DFT results

| compound | symmetry | theory | r2SCAN+SOC band gap [eV] |
|---|---|---|---|
| CaBeO2 | P3121 | r2SCAN + spin-orbit coupling | 5.87 |